Computed values

DFT-r2SCAN run on LiCuPu2S5 (Cmc21, No. 36) finished: net magnetization = 0.00 μ_B/atom
DFT-HSE06 run on Ag3TaS4 (P-43m, No. 215), point defect F(S) finished: ε(+/0) − E_v = 1.75 eV, E_c − ε(+/0) = 1.03 eV, ε(0/-) − E_v = 1.97 eV, E_c − ε(0/-) = 0.81 eV
DFT-r2SCAN run on K2Zn3SnP4 (Cm, No. 8), 119Sn Mössbauer spectrum finished: δ_IS (Sn, rel. to CaSnO3 or SnO2) = 1.61 mm/s, Sn Mössbauer ΔE_Q = 0.49 mm/s, electric field gradient V_zz at Sn = -5.88 ×10²¹ V/m², (V_xx − V_yy)/V_zz at the Sn site = 0.06
r²SCAN+rVV10 with HSE06 band edges run on ScSbTe3 (Pnma, No. 62), point defect H(i), Δμ at the growth limit of lowest defect ΔH_f finished: midgap formation energy = 1.66 eV
DFT-r2SCAN run on HfTaW4 (F-43m, No. 216) finished: Drude plasma energy ħΩ_p = 5.07 eV, rms electron group velocity at E_F = 6.50 ×10⁵ m/s, ρ_0 × λ = 12.9 ×10⁻¹⁶ Ω m²
r²SCAN+U and HSE06 run on ZrV2O6 (Cm, No. 8) (remark: signs depend on the cell's orientation) finished: piezoelectric charge constant (d11) = -3.3 pC/N, piezoelectric charge constant (d12) = 2.1 pC/N, piezoelectric charge constant (d13) = 3.7 pC/N, piezoelectric charge constant (d15) = 11.3 pC/N, piezoelectric charge constant (d24) = 11.9 pC/N, piezoelectric charge constant (d26) = 8.4 pC/N
DFT-r2SCAN run on Be2PN3 (Cmc21, No. 36) finished: electron band mass = 0.56 m_e
DFT-r2SCAN run on LaZn2Ga4 (Cmmm, No. 65) finished: CIE L* = 87, colour parameter a* = 2, b* value = 2, C* value in CIELAB color space = 3
DFT-r2SCAN run on scheelite-type CsRuO4 finished: separation of the two highest valence bands in the VBM spin channel = 0.00 eV
DSH run on K3NaSe4O10 (Pm) finished: calculated energy gap = 4.67 eV
r²SCAN+rVV10 shifted to the HSE06 gap run on Ba2BiMnS5 (Cmc21, No. 36) finished: n_∞ = 2.90, high-frequency dielectric constant = 8.43, n(589 nm) = 2.56, birefringence Δn at long wavelengths = 0.380, birefringence value (Δn) at λ = 589 nm = 0.167, photon energy at which the direct absorption coefficient reaches 1 μm⁻¹ = 0.80 eV
r²SCAN+rVV10 run on Pnnm CrB4(001) on C2/c Ta2O5(100) (remark: this method failed a lab check: work of separation) finished: work of separation = 1.73 J m⁻²
r²SCAN+rVV10 run on P-6m2 MoC(10-10) on Cmc21 BaMgF4(010) (remark: this method failed a lab check: work of separation) finished: work of separation = 0.42 J m⁻²
DFT-PBEsol run on TaMoNiAl (F-43m) finished: average volume per atom = 14.4 Å3/atom
r²SCAN+rVV10 run on C16H28MnN10O10 (P-1, No. 2) finished: saturation magnetization = 0.10 T
DFT-r2SCAN run on YPdP (P63/mmc) finished: compression modulus = 123 GPa
r²SCAN+rVV10 run on HfZr2S6 (C2/m) finished: single-crystal elastic constant C11 = 38.2 GPa, single-crystal elastic constant C12 = 15.4 GPa, single-crystal elastic constant C13 = 28.9 GPa, single-crystal elastic constant C22 = 146 GPa, single-crystal elastic constant C23 = 21.5 GPa, single-crystal elastic constant C33 = 103 GPa
r²SCAN+rVV10 with HSE06 band edges run on Fm-3m BaSe(100)/Fm-3m Na2Se(110) heterojunction, coincidence cell 2 finished: VBO (BaSe relative to Na2Se) = 0.414 eV, CBO (BaSe relative to Na2Se) = 0.135 eV
DFT-r2SCAN run on BaIn4Ga (Cmcm, No. 63) finished: electric field gradient V_zz at Ba = -1.57 ×10²¹ V/m², (V_xx − V_yy)/V_zz at the Ba site = 0.63, size of the Ba NMR quadrupolar coupling C_Q = 8.96 MHz, Ba NQR frequency ν_NQR (highest line) = 4.77 MHz, electric field gradient V_zz at Ga = 2.13 ×10²¹ V/m², (V_xx − V_yy)/V_zz at the Ga site = 0.70
r²SCAN+rVV10 run on BaLaAu2Sb2 (P63/mmc, No. 194) finished: CIE L* = 70, colour parameter a* = -2, b* value = -2, C* value in CIELAB color space = 3
DFT-r2SCAN run on LaSc2MgAu4 (R-3m, No. 166) finished: density of states at the Fermi level with spin-orbit coupling = 0.56 per eV per atom
DFT-r2SCAN run on Ba4AlGe3 (Pmm2, No. 25) finished: DOS at the Fermi level = 0.28 per eV per atom
DFT-PBEsol run on ZrAl3-type Pd3In (I4/mmm, No. 139), (100) biaxial strain, ε = -2% (remark: doubtful: the average over energy may be far from the value at the Fermi level itself, and can even change the other way) finished: average DOS within approximately ±0.2 eV of the Fermi level = 0.410 states/eV per atom
r²SCAN shifted to the HSE06 gap run on RbLaW2O8 (rubidium lanthanum tungstate) (C2/m, No. 12) finished: index of refraction at 589 nm almost perpendicular to the ab-plane = 2.06, RI at 589 nm (along b) = 2.06, refractive index at 589 nm in a direction 5° from the a axis = 2.08